formula, symmetry, method, E_f [eV per atom]
Ta4Nb3WIr2, "Amm2, No. 38", MACE-MPA-0 (machine-learned potential), -0.3